Simulation summary

At the r²SCAN level, Ba1 Sn2 Zn2 (I4/mmm) shows a 5p-projected electron count per Ba site in the occupied bands of 6.0, an occupied Ba 5p band center relative to the Fermi level of -14.14 eV, a 3d-projected electron count per Zn site in the occupied bands of 10, an occupied Zn 3d band center relative to the Fermi level of -7.69 eV, a 5s-projected electron count per Sn site in the occupied bands of 1.7 and an occupied Sn 5s band center relative to the Fermi level of -7.68 eV. At the r²SCAN level, La2 Pt1 Rh1 (P21/m) shows an ε″ (interband, 0.5 eV) of 17, an ε″ (interband, 0.75 eV) of 17, an ε″ (interband, 1 eV) of 17, an ε″ (interband, 1.25 eV) of 21, an ε″ (interband, 1.5 eV) of 21 and an ε″ (interband, 2 eV) of 24. At the r2SCAN+rVV10 level, the (010) surface of SrIn2Se4 (Fddd) (ending in half a plane of Sr over Se, In2Se2, Se and Sr, from the bulk band edges) shows a surface EA of 2.53 eV. At the r2SCAN+rVV10 level, Pna21 CdP2(110) on P4/nmm LaCuOSe(101) shows a work of separation W_sep of 0.701 J/m^2, a minimum interfacial distance of 2.24 Å and an interface dipole (ID) of 0.214 eV. At the r2SCAN+rVV10 level, Ba1 La3 S4 (P63/mmc) shows an ε_1 at 633 nm of -0.89 and an imaginary relative permittivity (2nk) at 633 nm of 1.5. At the HSE level, the beryllium-carbon pair (Be_C–C_i) in cubic diamond (C) (remark: Be_C–C_i(0) has rearranged away from the named sites) shows a transition level (−2/0) above E_v of 4.35 eV and a transition level (−2/0) below E_c of 0.95 eV. At the SOGGA level, Mg2Hg4Se3S3 (P1) shows a formation enthalpy of -0.52 eV/atom. At the r²SCAN level, Ag1 Ga2 Mn1 Rh4 (P4/mmm) shows a calculated band-gap energy of 0.00 eV. At the GW (G₀W₀@PBEsol) level, Ga1 N4 Sc2 Y1 (Pm) shows a calculated band-gap energy of 2.51 eV. At the r2SCAN+rVV10 level, Co(0001) on Mo-ended Mo3Si(001) (A15 structure) shows an equilibrium interfacial distance d_0 of 1.47 Å. According to r2SCAN+rVV10, Cs2MgBr4 (I4/mmm) has a size of the Mg NMR quadrupolar coupling C_Q of 2.93 MHz and a highest nuclear quadrupole resonance frequency of magnesium of 0.880 MHz. At the r2SCAN+rVV10 level, Pb2Au4O8(O2) (C2/m) shows a maximum local magnetic moment of 0.56 μ_B, a saturation magnetic polarisation J_s of 0.00 T and a ferromagnetic stabilization energy relative to the lowest competing magnetic order of -1 meV per magnetic atom. According to r²SCAN, C4 Sc2 Ta3 (C2/m) has a main component V_zz of the EFG tensor at Sc of -2.15 ×10²¹ V/m², an EFG asymmetry parameter η at the Sc site of 0.40, a size of the Sc NMR quadrupolar coupling C_Q of 11.4 MHz and a highest nuclear quadrupole resonance frequency of scandium of 2.41 MHz. According to HSE, KAlTe2 (I4/mcm) has a calculated smallest valence-to-conduction band separation at the same k-point of 2.59 eV, a calculated fundamental gap including spin–orbit effects of 2.33 eV, a ρ of 4.06 g/cc and an energy relative to competing phases of 11 meV atom⁻¹. According to r2SCAN + spin-orbit coupling, valence-band holes in Ga2 Mg1 O6 Ti1 (R3) has a peak relaxation-time-normalized power factor at 300 K of 24 ×10¹⁰ W/(m K² s), a peak relaxation-time-normalized power factor at 600 K of 39 ×10¹⁰ W/(m K² s) and a peak relaxation-time-normalized power factor at 900 K of 40 ×10¹⁰ W/(m K² s). According to HSE, Sr2Cu2CmRuO9 (P3m1) has a calculated smallest valence-to-conduction band separation at the same k-point of 1.53 eV.